r2SCAN+U predicts that Mn3O2(OH)2 in I213 has a magnetization allowing for noncollinear spins of 0.00 T and a net magnetization per magnetic atom after relaxation of the spin directions of 0.00 μ_B.

DFT-r2SCAN predicts that YSn2Ge in P4/mmm has a real part of the relative permittivity at 633 nm of -18 and an ε″(633 nm) of 25.

r2SCAN+rVV10 gives PtSbSe4 in C2/m, No. 12 an unscreened intraband plasma energy of 2.22 eV, an unscreened plasma energy (minimum over polarisation directions) of 1.95 eV, a lowest volume plasmon energy Ep of 19.37 eV, an interband absorption edge of 0.33 eV, a fraction of incident sunlight absorbed by an opaque specimen of 58 % and a daylight transmittance of a 10 nm film of 27 %.

r2SCAN+rVV10 gives amorphous Sn0.51Zn0.29Zr0.11In0.09O1.67 (remark: a learned potential made the glass; this method failed its lab check; its conductivities tend to be low) a harmonic (Allen-Feldman) thermal conductivity at 600 K of 0.964 W m⁻¹ K⁻¹.

DFT-r2SCAN gives Mg6Ir2Pt in P-3m1 a cell volume per atom of 16.5 A^3/atom.

BEEF-vdW gives Ni5Au in P4/mmm a cell volume per atom of 12.4 A^3/atom.

r2SCAN+U predicts that the neutral point defect Va_O in CaFe3Ti4O12 in Im-3, No. 204 (O-rich conditions) has an E_f of 5.70 eV.

DFT-HSE06 predicts that the point defect Ag_i in amorphous O-Ti (33.3 at.% Ti, balance O) (averaged over sites) (remark: this method failed its lab check; a learned potential made the glass) has a (2+/+) double donor level above the valence band of 1.19 eV and a (2+/+) double donor level below the conduction band of 3.05 eV.

DFT-r2SCAN gives Co2Pd in I4/mmm, No. 139 a Drude plasma frequency of 6.25 eV, an rms Fermi velocity ⟨v_F²⟩^(1/2) of 5.40 ×10⁵ m/s, a product of electrical resistivity ρ and carrier mean free path λ of 8.57 ×10⁻¹⁶ Ω m², a plasma frequency along the direction where it is lowest of 6.08 eV, a largest principal value of ωp of 6.57 eV and a resistivity–mean free path product along the best axis of 8.45 ×10⁻¹⁶ Ω m².

r2SCAN+rVV10 predicts that the Sc2S3 (001)/Sb2S3 (101) interface has a work of separation of 0.595 J/m2, a minimum distance across the interface d_min of 2.45 angstrom and an interface dipole potential step ΔV of -0.251 eV.

DFT (LDA) predicts that CsCrP2S7 in C2 has a max. atomic spin moment ms of 2.909 μ_B.

DFT-r2SCAN predicts that the (112) surface plane of Ti6ON2 in P4_2/mnm, No. 136 has a surface energy γ of 2.46 J/m2.